GFN1-xTB (tight binding) predicts that diamond-cubic Ge has a unit-cell volume (8 atoms) of 195.1 Å³.
MACE-MPA-0 (machine-learned potential) gives Ba4Pd (Pm-3m) a unit-cell volume of 270.3 Å³, a number of atoms in the cell of 5 and a volume per atom of 54.06 Å³.
LDA gives orthorhombic PtSi (Pnma) a unit-cell volume (Z = 4) of 117.9 Å³.
r²SCAN+rVV10 gives Sb2O3 (P2_1/m) a unit-cell volume of 178.0 Å³, a number of atoms in the cell of 10 and a volume per atom of 17.80 Å³.
SOGGA gives DyYV2O8 (I-4m2) a unit-cell volume of 314.6 Å³ and a number of formula units Z of 2.
GGA-PBEsol predicts that MgCu2SiS2Se2 (Fmm2) has a unit-cell volume of 635.1 Å³ and a number of atoms in the cell of 32.
r²SCAN+U predicts that NaFeZr2F11 (C2/m) has a unit-cell volume of 433.5 Å³ and a number of atoms in the cell of 30.
HISS gives K2GeSeTe (P2_1/m) a unit-cell volume (Z = 2) of 365.0 Å³ and a volume per atom of 36.50 Å³.
rev-vdW-DF2 gives MgAl2Se4 (R-3m) a unit-cell volume (hexagonal axes) of 508.5 Å³ and a number of formula units Z of 3.
r²SCAN+rVV10 gives orthorhombic MoGe2 a unit-cell volume (12 atoms) of 187.0 Å³.
r²SCAN+U gives Sr2FePaO6 (Fm-3m) a unit-cell volume (Z = 4) of 572.4 Å³ and a volume per atom of 14.31 Å³.
r²SCAN gives Hg2SiTe4 (I-4) a unit-cell volume (Z = 2) of 462.6 Å³.
r²SCAN+U predicts that AcMoO4 (I4_1/a) has a unit-cell volume of 368.6 Å³, a number of atoms in the cell of 24 and a volume per atom of 15.36 Å³.
r²SCAN predicts that L12 La3In (Pm-3m) has a unit-cell volume of 131.2 Å³, a number of atoms in the cell of 4 and a volume per atom of 32.79 Å³.
r²SCAN gives PdRuO4 (P2/m) a unit-cell volume of 63.42 Å³ and a number of atoms in the cell of 6.
r²SCAN predicts that K5HCl4 (R-3m) has a unit-cell volume (hexagonal axes, Z = 3) of 888.3 Å³.
GGA-PBEsol gives CaFePdSi2 (I-4m2) a unit-cell volume of 158.1 Å³ and a number of atoms in the cell of 10.
GGA-PBEsol predicts that MgZn2SSe2 (Cmc2_1) has a unit-cell volume of 539.0 Å³, a number of atoms in the cell of 24 and a volume per atom of 22.46 Å³.
r²SCAN+rVV10 gives Al(HPO4)(H2PO4)·H2O (P2_1/c) a unit-cell volume (68 atoms) of 612.7 Å³ and a volume per atom of 9.010 Å³.
r²SCAN+rVV10 gives Rb3AuHg2Pb2 (C2/m) a unit-cell volume (16 atoms) of 567.7 Å³.
r²SCAN predicts that YRhF6 (R-3) has a unit-cell volume (hexagonal axes, Z = 3) of 351.8 Å³.
r²SCAN predicts that Ni2AgAl3 (P4/mmm) has a unit-cell volume (Z = 1) of 79.13 Å³.
GGA-PBEsol gives LiScNiSi (F-43m) a unit-cell volume of 205.9 Å³, a number of formula units Z of 4 and a volume per atom of 12.87 Å³.
r²SCAN+D4 predicts that Bi2Se3 (R-3c) has a unit-cell volume (hexagonal axes, 30 atoms) of 931.5 Å³.
r²SCAN predicts that Hg2Be5S7 (I-4m2) has a unit-cell volume of 482.4 Å³, a number of atoms in the cell of 28 and a volume per atom of 17.23 Å³.
HSE predicts that BaFe2O4 (Cmc2_1) has a unit-cell volume (Z = 8) of 873.0 Å³ and a volume per atom of 15.59 Å³.
PBE+U predicts that Ag3MnO3 (P4_2/mnm) has a unit-cell volume (28 atoms) of 405.7 Å³ and a volume per atom of 14.49 Å³.
LDA predicts that Mg2GeSiN4 (Pc) has a unit-cell volume of 177.3 Å³, a number of formula units Z of 2 and a volume per atom of 11.08 Å³.
GGA-PBEsol gives Cs2Na2ZrS3Se (P1) a unit-cell volume (9 atoms) of 330.4 Å³.
r²SCAN predicts that VAu2 (Immm) (remark: not the ground state; doubtful: it relaxed to a cell whose proportions differ from the given one's by over 8%) has a unit-cell volume (Z = 2) of 100.2 Å³.
PET-MAD-S 1.6 (machine-learned potential) predicts that Pb2Sn4S4TeSe (Cm) has a unit-cell volume of 1410 Å³ and a number of atoms in the cell of 48.
r²SCAN gives VPd3Pt3 (P6_3/m) a unit-cell volume of 206.1 Å³ and a number of formula units Z of 2.